Calculated properties

Zr4N4Cl3Br, neutral Cl vacancy (site 1 of 2) in a sheet, 36-atom cell
functional: r2SCAN
geometric thickness (center to center of the outermost atoms): 5.840 angstrom
mean radial shift ⟨Δr⟩ of the defect's first neighbours (negative if inward): 0.033 angstrom
maximum host-atom displacement: 0.067 angstrom

PtZrSn2S4Se4, point defect Sn_Se^× (next to 1 Pt and 2 Sn) in a sheet, 36 atoms per supercell
functional: r2SCAN
geometric thickness (center to center of the outermost atoms): 4.092 angstrom
mean radial shift ⟨Δr⟩ of the defect's first neighbours (negative if inward): -0.020 angstrom
maximum host-atom displacement: 0.611 angstrom